Simulation summary

crystal  space group  case  functional  remark  result
Al2CO  R-3m  -  evGW0  -  computed band gap 2.43 eV
LiAgCrO4  I-4  -  DFT (LDA)  -  volume 13.6 Å³ per atom
LaSc4Ag5  P4/mmm  -  DFT (r2SCAN)  -  wavelength (dip in reflectance) 540 nm; reflectance (dip in reflectance) 40 %
Ge4Se9  Pca21  vacancy on the Se sublattice, Wyckoff position 4a (0.15, 0.3, 0.09)  r²SCAN+rVV10 with HSE06 band edges  further charges may be stable  zero phonon line (hole capture at charge -1) 1.71 eV; relaxation energy (hole capture at charge -1) 0.58 eV; mean phonon energy (hole capture at charge -1) 14 meV; lower bound on the Huang Rhys factor (hole capture at charge -1) 40.4; classical barrier to nonradiative capture (hole capture at charge -1) 0.55 eV; emission peak if radiative (hole capture at charge -1) 1.13 eV
Ga2SrGeSiO8  P21/c  -  DD-RSH-CAM with spin-orbit coupling  -  computed band gap 8.05 eV
Cs3Co(NO2)6  Fm-3  (111) surface, ending in half a plane of Cs over 3 O, from the bulk band edges  r²SCAN+U  -  surface electron affinity 2.22 eV
KYLuF7  Amm2  -  DFT (r2SCAN)  -  volume 16.5 Å³ per atom
Y6Pt2Sn  Immm  -  DFT (r2SCAN)  -  energy of formation -0.86 eV per atom
BeCs2SiS4  Fddd  -  r²SCAN+rVV10  -  electron mass (along a) 0.51 m_e; electron mass (along b) 0.71 m_e; electron mass (along c) 3.8 m_e
CrSmTeO6  P-31c  600 K  r²SCAN+U  -  cubic forces at classical thermal displacements percent of harmonic 19; four phonon percent of heat carrying phonons scattering 8; tunnelling percent of conductivity 10
ordered Hf0.5Zr0.5O2  Pc  La atom occupying a Hf lattice site neighboring a La atom occupying a Zr lattice site, modeled as an ordered alloy  PBE0  the host may rearrange around La_Hf–La_Zr(+1)  transition level above valence band (+1/0) 1.02 eV
ordered Mg0.5Zn0.5Zr2  P4/mmm  -  DFT (PBEsol)  -  resistivity at 300 K 86.8 μΩ cm
Zr4FePdP2  Pm  -  PET-OMat-S (machine-learned potential)  -  shear modulus (Hill average) 52.96 GPa; Young's modulus (Hill average) 140.8 GPa; Poisson's ratio (Hill average) 0.330; longitudinal speed of sound in a polycrystal 5.469 km/s; transverse speed of sound in a polycrystal 2.757 km/s; elastic Debye temperature 354.2 K
SrBON  P21/c  600 K  DFT (r2SCAN)  -  frequency below which heat is carried (50%) 55 cm-1; frequency below which heat is carried (90%) 166 cm-1
ZrPd4Zn5  P4/mmm  neutral Pd vacancy (next to 5 Pd, 8 Zn and 1 Zr), 40-atom cell, from the pure elements  DFT (LDA)  doubtful: it includes the strain energy of another functional's geometry  defect formation energy 2.13 eV
NbHf2TiTe8  P1  Br atom occupying a Te lattice site (site 8 of 8), 1 out of 16  rev-vdW-DF2  -  density of states within about 0.4 eV of the Fermi level 0.530 states/eV per atom